First-principles data

CaMoF₅ (P2₁/c) | r2SCAN+U | elastic stiffness constant C46: 15.6 GPa
BaZnInBi₂ (C2/m) | r2SCAN+rVV10 (remark: elastically unstable) | elastic stiffness constant C44: -1.1 GPa | elastic stiffness constant C55: 9.4 GPa | elastic stiffness constant C66: 13.5 GPa | elastic stiffness constant C15: -0.4 GPa | elastic stiffness constant C25: 0.6 GPa | elastic stiffness constant C35: -8.0 GPa